Calculated properties

PdGa (P213, #198) / vdW-DF2 / volume of the conventional unit cell: 140.0 Å³ / number of atoms in the cell: 8
ZrSiO4 (P2, #3) / DFT-PBEsol / volume of the conventional unit cell: 340.1 Å³ / number of formula units Z: 3 / volume per atom: 18.89 Å³
Sn5Ge4Si3 (P3m1) / DFT (r2SCAN) / volume of the conventional unit cell (Z = 1): 322.9 Å³
LiCo6P4 (P-6m2, #187) / DFT (r2SCAN) / volume of the conventional unit cell: 120.1 Å³ / number of formula units Z: 1 / volume per atom: 10.92 Å³
In3Al3PSb5 (P3m1) / MS-PBEl / volume of the conventional unit cell (12 atoms): 372.4 Å³
Ge3SSeTe (Cm, #8) / rev-vdW-DF2 / volume of the conventional unit cell: 285.0 Å³ / number of formula units Z: 2
Fr2PtSb2 (Cmcm, #63) / r2SCAN+rVV10 / volume of the conventional unit cell (Z = 4): 801.0 Å³ / volume per atom: 40.05 Å³
(NO2F)(ClF5) (Cmc21, #36) / r2SCAN+rVV10 / volume of the conventional unit cell: 529.6 Å³ / number of formula units Z: 4
TaV2N3 (R32, #155) / PET-MAD-S 1.6 (machine-learned potential) / volume of the conventional unit cell (hexagonal axes, Z = 3): 168.9 Å³
Ca3GaN3 (P4/mmm, #123) / PET-MAD-S 1.6 (machine-learned potential) / volume of the conventional unit cell: 114.3 Å³ / number of atoms in the cell: 7
ZrV2 (I4/mmm, #139) / DFT (LDA) / volume of the conventional unit cell: 93.42 Å³ / number of formula units Z: 2 / volume per atom: 15.57 Å³
Y8O10(O2)F2 (P-1, #2) / DFT (r2SCAN) / volume of the conventional unit cell (44 atoms): 616.0 Å³